With MACE-MPA-0 (machine-learned potential), we obtain for Eu6AgIn (P-6m2) a volume of the conventional unit cell of 274.7 Å³ and a number of atoms in the cell of 8.
With GGA-PBEsol, we obtain for NaZr3O6 (Cm, #8) a volume of the conventional unit cell of 253.4 Å³ and a number of formula units Z of 2.
Calculations on Na5LiO3 (P-1, #2) with GGA-PBE yield a volume of the conventional unit cell (18 atoms) of 251.8 Å³.
With GGA-PBEsol, we obtain for ScNbGa2Sb2 (Amm2) a volume of the conventional unit cell of 232.5 Å³ and a number of atoms in the cell of 12.